DFT results

According to HSE06 hybrid DFT, MgHfSe2 in P63/mmc has a calculated minimum vertical gap between the valence and conduction bands of 1.17 eV. At the PBEsol+DMFT level, Mn2Ge in P63/mmc (+1.5% biaxial strain in the (0001) plane) shows a calculated electronic band gap of 0.00 eV. At the r2SCAN with HSE06 band edges level, GdSi on a Si(100) substrate, with segregated Ti (remark: this method failed its lab check; 4f levels left out) shows a ΦBn of 0.35 eV and a ΦBp of 0.77 eV. According to r2SCAN meta-GGA, AuNb12Sn3 in Pmmm, orthorhombic has a mean Bader atomic volume of niobium of 17.1 Å3, a mean Bader atomic volume of gold of 22.9 Å3 and a mean Bader atomic volume of tin of 22.2 Å3. According to r2SCAN meta-GGA, C3N6Y2 in R-3c, rhombohedral has a net spin moment of 0.00 μB/atom. According to DFT (PBEsol), MgCdSSe in P3m1 has a frequency of the lowest Γ-point optical mode (negative values denote imaginary frequencies) of 56.67 1/cm, a direction-averaged lattice contribution to the thermal conductivity at 300 K of 8.325 W/(m·K), a phonon thermal conductivity κph in the plane normal to c at 300 K of 9.261 W/(m·K), a c-axis lattice thermal conductivity at 300 K of 6.451 W/(m·K) and an average κL at 300 K (isotopically pure) of 8.569 W/(m·K). At the r2SCAN+D4 level, V7Se8 in P-3m1 (remark: the magnetic order is undecided) shows a largest atomic magnetic moment of 2.31 μB, a volume magnetization μ0M of 0.11 T, an absolute spin polarisation at the Fermi level of 58 % and an energy of the lowest non-ferromagnetic order relative to the ferromagnetic state of -87 meV per magnetic atom. According to HSE06 + spin-orbit coupling, holes in Ba2Cu2S3 in C2/m has a highest power factor normalised by the relaxation time at 300 K of 8.9 ×10¹⁰ W/(m K² s), a highest power factor normalised by the relaxation time at 600 K of 26 ×10¹⁰ W/(m K² s) and a highest power factor normalised by the relaxation time at 900 K of 42 ×10¹⁰ W/(m K² s). According to r2SCAN+rVV10, the Fe(110)/GdVO4(100) interface (remark: this method failed a lab check: work of separation) has an ideal work of separation (W_sep) of 1.26 J m-2. According to HSE06 hybrid DFT, Y3ZnAlIn in I4/mmm has a bulk modulus of 64 GPa. At the r2SCAN+rVV10 level, melt-quenched amorphous Al2O3-TiO2 (43.9 mol% Al2O3, balance TiO2) (remark: a learned potential made the glass) shows a high-frequency relative permittivity (ε∞) of 3.94 and a static dielectric constant of 17.1. At the HSE06 hybrid DFT level, electrons in RhSi3Tb in I4mm, tetragonal shows a Seebeck coefficient α for a doping density of 1e+18/cm³ at 900 K of 4 uV/K, a Seebeck coefficient α for a doping density of 1e+19/cm³ at 900 K of 4 uV/K, a Seebeck coefficient α for a doping density of 1e+20/cm³ at 900 K of 4 uV/K and a Seebeck coefficient α for a doping density of 1e+21/cm³ at 900 K of 5 uV/K. According to r2SCAN meta-GGA, a neutral selenium vacancy (V(Se)) in AsCuSe in Pbcn, orthorhombic (8d site (0.17, 0.48, 0.68), Se-rich conditions) has a formation energy of the unrelaxed defect of 2.61 eV and a change in net magnetic moment of 0.0 μB. According to DFT (PBEsol), AsLaSc in P4/nmm, tetragonal (remark: without LO-TO splitting) has a highest Γ-point phonon frequency of 269 1/cm. At the DFT (PBEsol) level, the (100) surface of ZrNbN in P4/nmm (6.6 Å film) shows a calculated electronic band gap of 0.00 eV. At the r2SCAN+rVV10 level, FrNbCl6 in C2/c shows a distance to the convex hull of 0.0 meV/atom, a theoretical density of 3.80 g/cm^3 and a formation enthalpy with spin-orbit coupling of -1.842 eV/atom. At the optPBE-vdW level, Fe3C2 in Cmcm shows a net spin moment of 0.75 μB/atom. At the r2SCAN meta-GGA level, CoGeLuO5 in Pbam, orthorhombic shows a net spin moment of 0.00 μB/atom. According to r2SCAN meta-GGA, Ga2LaNi (1 1 1) in Cmmm, orthorhombic (without spin polarization) has a work function of 3.54 eV. At the r2SCAN meta-GGA level, GeTa in P2_13, cubic shows a Ta RMS displacement per axis at 0 K of 0.028 Å and a Ge RMS displacement per axis at 0 K of 0.037 Å. At the r2SCAN meta-GGA level, In3Mg5Sr2 in Ibam, orthorhombic shows a 5s orbital population per In atom (occupied states) of 1.6, an In 5s-band center vs. EF (occupied states) of -5.41 eV, a 5p orbital population per In atom (occupied states) of 3.6 and an In 5p-band center vs. EF (occupied states) of -1.58 eV. According to G0W0@r2SCAN (with r2SCAN's spin-orbit coupling added), As3CsIn4Se2 in P-4m2, tetragonal has a calculated lowest direct G₀W₀ quasiparticle gap including SOC of 1.07 eV and a calculated difference between the direct and fundamental band gaps (G0W0+SOC) of 0.00 eV. At the rVV10 level, ReS2Se2Sn in C2/m, monoclinic (remark: doubtful: it relaxed to a cell whose proportions differ from the given one's by over 8%) shows a net spin moment of 0.20 μB/atom. According to r2SCAN meta-GGA, FKNb2O6Sr in Immm, orthorhombic (temperature: 300 K) has a phonon frequency below which 50% of the heat is carried for a grain size of 100 nm of 108 1/cm and a phonon frequency below which 90% of the heat is carried for a grain size of 100 nm of 346 1/cm. At the HSE06 hybrid DFT level, NiO6Pr2Zr in P2_1/c, monoclinic (remark: 4f levels left out) shows a calculated electronic band gap of 5.21 eV. According to r2SCAN meta-GGA, C3Ga3Hf4Ti2 in C2/c, monoclinic has a 5d orbital population per Hf atom (occupied states) of 2.9, a 3d orbital population per Ti atom (occupied states) of 2.8, a Ti 3d-band center vs. EF (occupied states) of -2.20 eV, a 4s orbital population per Ga atom (occupied states) of 1.2, a Ga 4s-band center vs. EF (occupied states) of -6.01 eV and a 4p orbital population per Ga atom (occupied states) of 2.3. At the G0W0@r2SCAN level, Pd3ScTi in I4mm, tetragonal shows a hot-electron lifetime at 2 eV (G0W0) of 3.3 fs, an inelastic mean free path of electrons at 2 eV from one-shot GW of 0.6 nm, an inelastic mean free path of electrons at 5 eV from one-shot GW of 0.6 nm, a G0W0 quasiparticle lifetime of holes 2 eV below the Fermi level of 9.1 fs and a hot-hole inelastic mean free path λh at 2 eV from one-shot GW of 1.9 nm. At the r2SCAN meta-GGA level, zirconium on the scandium site (Zr(Sc)) (next to 3 Ge, 10 Sc and 2 Te) in Ge3Sc10Te3 in P-62m, hexagonal (on 1 of 20 sublattice sites) shows a substitution energy of 0.23 eV. At the r2SCAN meta-GGA level, Be2O5Sr3 in P2_1/c, monoclinic shows a m*_DOS (electrons) of 0.46 m_e, an effective density of states at the conduction band edge at 300 K of 7.8e+18 per cm³, an energy separation to the next conduction band of 0.59 eV, a hole effective mass mp* of 3.0 m_e, a hole density-of-states effective mass of 3.7 m_e and a valence band effective density of states Nv at 300 K of 1.8e+20 per cm³. According to r2SCAN+rVV10, Tl3TaS4 in I-43m has a ΔHf of -0.79 eV/atom. At the r2SCAN+rVV10 level, C9H8O in P2_1/c, monoclinic shows a stiffness coefficient c44 of 0.4 GPa, a stiffness coefficient c55 of 8.9 GPa, a stiffness coefficient c66 of 3.1 GPa, a stiffness coefficient c15 of 2.6 GPa, a stiffness coefficient c25 of -1.3 GPa and a stiffness coefficient c35 of 10.8 GPa. At the r2SCAN with HSE06 band edges level, a barium vacancy (V(Ba)) in double perovskite Ba2InNbO6 (remark: further charges may be stable) shows an emission FWHM at 300 K for electron capture in charge state -1 of 0.65 eV.